| compound | space group | method | result |
|---|---|---|---|
| Hf5N6Ti | #12 | r²SCAN | unit cell volume 269.3 Å³; number of formula units Z 2; volume per atom 11.22 Å³ |
| ErNi2As2 | I4/mmm | LDA | unit cell volume (Z = 2) 148.6 Å³ |
| H2K2N2Ni | #12 | r2SCAN+rVV10 | conventional cell volume 218.0 Å³; number of formula units Z 2 |
| HfN4Ti2Zr3 | #8 | PW91 | unit-cell volume 271.1 Å³; number of atoms in the cell 20 |
| ClIO2Tl2 | #25 | HSE06+D3(BJ) | cell volume V (6 atoms) 135.1 Å³ |
| B1 NSc | - | r²SCAN | conventional cell volume (Z = 4) 91.78 Å³; volume per atom 11.47 Å³ |
| MoN4Zr3 | #187 | PET-OMAD-S (machine-learned potential) | conventional cell volume (8 atoms) 89.43 Å³ |
| GeO4Ti | #82 | vdW-DF2 | unit-cell volume (12 atoms) 250.4 Å³ |
| ZnPtAs | F-43m | r²SCAN | unit cell volume 211.6 Å³; number of atoms in the cell 12 |
| NbMoCN | R3m | rMS-RPBEl | conventional cell volume (hexagonal axes) 129.8 Å³; number of atoms in the cell 12 |
| witherite (BaCO3) | - | PET-OMat (a learned potential that was trained on PBE), at its own relaxed structure and not DFT's | cell volume V 320.2 Å³; number of formula units Z 4 |
| Cs2CaCdBr6 | Fm-3m | HSE06 | unit-cell volume (40 atoms) 1447 Å³ |
| half-Heusler PdSbY | - | SevenNet-l3i5+D3(BJ) (machine-learned potential) | volume of the unit cell 278.2 Å³; number of formula units Z 4 |
| yellow-phase CsI3Sn | - | r2SCANh | unit cell volume (Z = 4) 905.8 Å³ |
| RhSbY | #62 | r²SCAN | cell volume 254.4 Å³; number of atoms in the cell 12 |
| stannite CdCu2GeTe4 | - | r²SCAN | unit cell volume (16 atoms) 458.9 Å³; volume per atom 28.68 Å³ |
| OTi6 | #162 | r²SCAN | volume of the unit cell 106.6 Å³; number of atoms in the cell 7 |
| Mg2NaP2Rb | #99 | r²SCAN | cell volume 150.7 Å³; number of atoms in the cell 6 |
| In2NTe | #123 | PET-OMAD-S (machine-learned potential) | conventional cell volume 88.25 Å³; number of atoms in the cell 4 |
| Cs2F6FeRb | #87 | PET-OMat-S (machine-learned potential) | unit cell volume (Z = 2) 412.7 Å³ |
| IrOsTi2 | #123 | r²SCAN | volume of the unit cell (4 atoms) 58.88 Å³ |
| Ta2RuN3 | P-62m | MACE-MPA-0 (machine-learned potential) | conventional cell volume 66.35 Å³; number of formula units Z 1; volume per atom 11.06 Å³ |
| Fe3MgO6 | #146 | r2SCAN+U | cell volume V (hexagonal axes) 302.4 Å³; number of atoms in the cell 30; volume per atom 10.08 Å³ |
| HTcTi | #123 | r²SCAN | unit cell volume (Z = 1) 32.73 Å³; volume per atom 10.91 Å³ |
| Fe6SiSn | #123 | PBEsol | volume of the unit cell 94.01 Å³; number of formula units Z 1; volume per atom 11.75 Å³ |
| Cd4ZnSe2Te3 | Imm2 | MACE-MPA-0 (machine-learned potential) | unit cell volume (20 atoms) 652.5 Å³ |
| BaC2MnO6 | #166 | r2SCAN+U | unit cell volume (hexagonal axes) 385.8 Å³; number of atoms in the cell 30 |
| Ti2W | #2 | PET-MAD-S 1.6 (machine-learned potential) | unit cell volume (Z = 2) 99.50 Å³ |
| S2Te2TiW | #187 | optB88-vdW | unit-cell volume (Z = 1) 134.4 Å³ |
| Ag2AlInSe6Zn2 | #1 | r²SCAN | unit-cell volume 300.8 Å³; number of atoms in the cell 12 |
| CdSSeZn | #156 | LDA | conventional cell volume 90.39 Å³; number of formula units Z 1 |
| Sb2Te3 | #12 | optB86b-vdW | cell volume (20 atoms) 647.0 Å³ |